r2SCAN predicts that NaGaAsH in P3m1, #156 has a density of 3.798 g/cm³, a mean distance to the nearest neighbour of 2.041 Å, a lattice constant a of 3.949 Å, a lattice constant c of 5.460 Å and a mean distance from the Na site to its 3 nearest neighbours of 2.437 Å.
r2SCAN gives AgRb2GaF6 in P-3m1 a density of 4.087 g/cm³, a mean distance to the nearest neighbour of 2.155 Å, a lattice constant a of 5.992 Å, a lattice constant c of 6.043 Å and a mean distance from the Rb site to its 9 nearest neighbours of 2.968 Å.
r2SCAN gives 6H-BaTcO<sub>3</sub> in P6<sub>3</sub>/mmc, #194 a density of 6.93 g/cm³, an energy above competing phases of -73 meV/atom and a cohesive energy of 5.77 eV/atom.
r2SCAN predicts that Cu6Al19Se32 in P-42m has a density of 4.26 g/cm³, an energy above competing phases of 6 meV/atom, a cohesive energy of 3.91 eV/atom and a states at Fermi level of 0.25 per eV per atom.